Calculated properties

Within r2SCAN+U+rVV10, HgInVCl6 (No. 5) is found to have a net magnetic moment of 0.00 μB per formula unit.